Simulation summary

Be2Hg2ZnS5 (space group I-4m2, no. 119); DFT-LDA; volume of the unit cell (20 atoms) 374.8 Å³